First-principles data

We ran DFT-r2SCAN on FeCo3 in P-1, triclinic and found that its worst-axis ρ0λ is 7.60 ×10⁻¹⁶ Ω m² and its spin polarisation of the current is 61 %.

When ZrIrIn2 in Cmcm, orthorhombic is calculated with DFT-r2SCAN, the worst-axis ρ0λ is 66.7 ×10⁻¹⁶ Ω m².

We ran DFT-r2SCAN on Pt3Cu4 in Imm2 and found that its worst-axis ρ0λ is 24.5 ×10⁻¹⁶ Ω m².

When La2Pd2Au in Cmmm, orthorhombic is calculated with DFT-r2SCAN, the worst-axis ρ0λ is 15.3 ×10⁻¹⁶ Ω m².

We ran DFT-r2SCAN on ScMnFeB2 in I-4m2, tetragonal and found that its worst-axis ρ0λ is 78.0 ×10⁻¹⁶ Ω m².

We ran r2SCAN+rVV10 on La6P3Se2S in C2/m and found that its worst-axis ρ0λ is 22.6 ×10⁻¹⁶ Ω m².

When AgCuGe2Te4 in Fmm2, orthorhombic is calculated with r2SCAN+rVV10, the worst-axis ρ0λ is 152 ×10⁻¹⁶ Ω m².

We ran DFT-r2SCAN on HfOsGe in P-62m, hexagonal and found that its worst-axis ρ0λ is 39.8 ×10⁻¹⁶ Ω m².

When La2MgPd3Sn4 in P-4m2, tetragonal is calculated with DFT-r2SCAN, the worst-axis ρ0λ is 31.5 ×10⁻¹⁶ Ω m².

We ran r2SCAN+rVV10 on BaIn6Bi4 in P-6m2 and found that its worst-axis ρ0λ is 46.3 ×10⁻¹⁶ Ω m².

When Ca3CuGe3 in C2/m, monoclinic is calculated with DFT-r2SCAN, the worst-axis ρ0λ is 86.7 ×10⁻¹⁶ Ω m².

We ran DFT-r2SCAN on Y2Cu2Ga in Immm, orthorhombic and found that its worst-axis ρ0λ is 21.7 ×10⁻¹⁶ Ω m² and its spin polarisation of the current is -4 %.

We ran DFT-r2SCAN on Sr2Pt4Zn3Sb in P-4m2, tetragonal and found that its worst-axis ρ0λ is 37.7 ×10⁻¹⁶ Ω m².

When La2CoCu3As4 in P-4m2, tetragonal is calculated with DFT-r2SCAN, the worst-axis ρ0λ is 111 ×10⁻¹⁶ Ω m².

We ran DFT-r2SCAN on Sc4Mg5Ag in P4/mmm, tetragonal and found that its worst-axis ρ0λ is 37.7 ×10⁻¹⁶ Ω m².

We ran r2SCAN+rVV10 on Y4BiTe2Se in P2/m and found that its worst-axis ρ0λ is 31.9 ×10⁻¹⁶ Ω m².